{"compound": "HoSe₆Tb₂Tl₃", "space_group": "C2/m, no. 12", "method": "hybrid DFT (HSE06)", "remark": "4f levels left out", "calculated least direct gap [eV]": 2.22, "calculated band gap with spin-orbit coupling [eV]": 1.64, "calculated least direct gap with spin-orbit coupling [eV]": 1.98}
{"compound": "GeSi", "space_group": "P3̄m1, no. 164", "method": "DFT (r2SCAN)", "density [g/cm³]": 3.91, "energy above competing phases [meV/atom]": 27, "cohesive energy [eV/atom]": 4.25}
{"compound": "Y2CrAgC", "space_group": "P4/mmm", "method": "DFT (r2SCAN)", "wavelength (dip in reflectance) [nm]": 550, "reflectance (dip in reflectance) [%]": 39}
{"compound": "(112̄3)-oriented Mg₂Ni₃P surface", "space_group": "R3̄m, no. 166", "system": "NSP calculation", "method": "r²SCAN+rVV10", "surface energy [J/m2]": 1.78}
{"compound": "vasilite (Pd₁₆S₇)", "system": "aluminum dissolved at low concentration", "method": "DFT (r2SCAN)", "remark": "it replaces Pd", "heat of solution at saturation [eV]": 0.81, "change of volume [Å³ per solute atom]": 0.1}
{"compound": "amorphous SiO₂/predominantly crystalline HfO₂ with an oxide layer of 75% holmium and 25% germanium", "method": "r²SCAN with HSE06's opening", "remark": "a learned potential made the glass; 4f levels left out", "calculated slab gap [eV]": 4.932}
{"compound": "InGaSbP", "space_group": "Cm", "method": "optB88-vdW", "remark": "doubtful: it includes the strain energy of another functional's geometry", "formation energy [eV/atom]": -0.15}
{"compound": "Ca2Ir3Al9", "space_group": "C2/c", "method": "DFT (r2SCAN)", "states at Fermi level with spin-orbit coupling [per eV per atom]": 0.33, "cohesive energy with spin-orbit coupling [eV/atom]": 4.77}
{"compound": "C₂O₄Zn", "space_group": "P2₁/c, no. 14", "system": "free holes", "method": "HSE06 + SOC", "highest power factor over relaxation time (300 K) [×10¹⁰ W/(m K² s)]": 25, "highest power factor over relaxation time (600 K) [×10¹⁰ W/(m K² s)]": 47, "highest power factor over relaxation time (900 K) [×10¹⁰ W/(m K² s)]": 61}
{"compound": "Pd₁₃Sn₂", "space_group": "P1̄, no. 2", "system": "neutral Pd vacancy defect (site 3 of 7), 30 atoms per supercell", "method": "DFT (r2SCAN)", "density of states within about 0.4 eV of the Fermi level [states/eV per atom]": 0.910}
{"compound": "CaLu₂O₄", "space_group": "Fd3̄m, no. 227", "system": "free holes", "method": "r²SCAN + SOC", "remark": "The holes are so heavy that they may hop rather than move in bands, which the calculation assumes", "Seebeck coefficient at 600 K (doping 1e+18 per cm³) [μV/K]": 826, "Seebeck coefficient at 600 K (doping 1e+19 per cm³) [μV/K]": 628, "Seebeck coefficient at 600 K (doping 1e+20 per cm³) [μV/K]": 430, "Seebeck coefficient at 600 K (doping 1e+21 per cm³) [μV/K]": 238}
{"compound": "CrMgO₁₂P₄", "space_group": "C2/c, no. 15", "method": "r²SCAN+U", "effective density of valence states at 300 K [per cm³]": 7.1e+20, "distance to the next valence band of its spin [eV]": 0.00}
{"compound": "MgCd2As2", "space_group": "P42/nmc", "system": "temperature: 300", "method": "r²SCAN+rVV10", "lattice thermal conductivity in its best direction at 300 K by the Boltzmann equation in r2SCAN [W/(m K)]": 1.13, "mean lattice thermal conductivity with one isotope of each element at 300 K by the Boltzmann equation in r2SCAN [W/(m K)]": 1.13, "share of the heat-carrying phonons' scattering that is by four-phonon collisions at 300 K by the Boltzmann equation in r2SCAN [%]": 15.5, "free path beyond which half of the heat is carried at 300 K by the Boltzmann equation in r2SCAN [nm]": 40.9, "lattice thermal conductivity along a at 300 K by the Boltzmann equation in r2SCAN [W/(m K)]": 1.12, "lattice thermal conductivity along b at 300 K by the Boltzmann equation in r2SCAN [W/(m K)]": 1.12}
{"compound": "Lu₄O₉Sr₃", "space_group": "R32, no. 155", "system": "free holes", "method": "r²SCAN + SOC", "remark": "The holes are so heavy that they may hop rather than move in bands, which the calculation assumes", "highest power factor over relaxation time (300 K) [×10¹⁰ W/(m K² s)]": 5.7, "highest power factor over relaxation time (600 K) [×10¹⁰ W/(m K² s)]": 7.6, "highest power factor over relaxation time (900 K) [×10¹⁰ W/(m K² s)]": 8.1}
{"compound": "Se-S-Ge glass (32 at.% S and 19 at.% Ge, balance Se)", "method": "r²SCAN+rVV10", "remark": "a learned potential made the glass; this method failed its lab check; its conductivities tend to be low", "Allen-Feldman thermal conductivity at 300 K [W/(m K)]": 0.127, "thermal diffusivity at 300 K [mm²/s]": 0.0985}
{"compound": "B₃Fe₈Sn₂", "space_group": "Pmmn, no. 59", "method": "DFT (r2SCAN)", "mean Bader basin volume (Fe) [Å³]": 11.0, "mean Bader basin volume (Sn) [Å³]": 19.7, "mean Bader basin volume (B) [Å³]": 7.9}